Computed values

[r²SCAN] monoclinic Lu15YO24 in C2, #5: largest ω_LO among the polar modes = 617 cm⁻¹
[r²SCAN] monoclinic Na2CN2 in C2/m, #12: largest ω_LO among the polar modes = 2152 cm⁻¹
[r2SCAN+U and HSE06] orthorhombic CaU(PO4)2 in Pnma, #62: largest ω_LO among the polar modes = 1170 cm⁻¹
[r²SCAN] monoclinic NaErO2 in C2/c, #15: largest ω_LO among the polar modes = 594 cm⁻¹
[r2SCAN and r2SCAN+rVV10] triclinic C6H12N6O10Zn in P-1, #2: largest ω_LO among the polar modes = 3649 cm⁻¹
[r²SCAN] AlSiO3 in P-31m: largest ω_LO among the polar modes = 997 cm⁻¹
[r²SCAN] orthorhombic CaTi2O5 in Cmcm, #63: largest ω_LO among the polar modes = 1046 cm⁻¹
[r²SCAN] rhombohedral NaDyS2 in R-3m, #166: largest ω_LO among the polar modes = 312 cm⁻¹
[r²SCAN] orthorhombic Y2Si(PO4)2(P2O7) in P21212, #18: largest ω_LO among the polar modes = 1319 cm⁻¹
[r2SCAN+U and HSE06] double perovskite Ca2MnWO6: largest ω_LO among the polar modes = 746 cm⁻¹
[PBEsol+U] Ag3AuF12 in P-1: largest ω_LO among the polar modes = 639 cm⁻¹
[r2SCAN and r2SCAN+rVV10] BaSiTe3 in P-1: largest ω_LO among the polar modes = 400 cm⁻¹